Simulation summary

| compound | symmetry | theory | volume of the conventional unit cell [Å³] | number of formula units Z | volume per atom [Å³] |
|---|---|---|---|---|---|
| SnGeSi$_3$ | No. 44 | PET-OMat-S (machine-learned potential) | 475.6 | 4 | 23.78 |